| crystal | space group | system | method | magnetization M [μB per atom] |
|---|---|---|---|---|
| Fe4Ga | I4/m, no. 87 | - | r2SCAN meta-GGA | 2.08 |
| CsUO3 | Pm-3m, no. 221 | - | r²SCAN+U | 0.00 |
| AgIrO3 | Pn-3, no. 201 | - | r2SCAN meta-GGA | 0.05 |
| YSc3Fe | Pm-3m, no. 221 | - | r2SCAN meta-GGA | 0.05 |
| In2Ga4O9 | P-3c1, no. 165 | - | r2SCAN meta-GGA | 0.00 |
| NbFeSe2 | P2_1/c, no. 14 | isolated sheet, 2 layers | GAM | 0.51 |
| Y4Rh3Pt9 | R-3m, no. 166 | - | r2SCAN meta-GGA | 0.00 |
| CoGaNbO6 | P2_12_12_1, no. 19 | - | r²SCAN+U | 0.00 |
| AgCuPdF6 | P4_2nm, no. 102 | - | r2SCAN meta-GGA | 0.00 |
| Bi2W3O12 | C2/c, no. 15 | - | HSE06 hybrid DFT | 0.00 |
| Ti3VAl2 | P-3m1, no. 164 | - | r2SCAN meta-GGA | 0.00 |
| NaBa2B17C | P4mm | - | r2SCAN meta-GGA | 0.00 |